Simulation summary

According to DFT-r2SCAN, tetragonal Tc5Nb4Ti (P4/mmm, tetragonal) has an E_hull of 8 meV/atom, a crystal binding energy relative to isolated atoms of 6.64 eV atom⁻¹, a total density of states (TDOS) at EF of 0.29 per eV per atom, an unrenormalised electronic heat capacity coefficient of 6.7 mJ/(mol K²) and a calculated density of 9.57 g/cm3.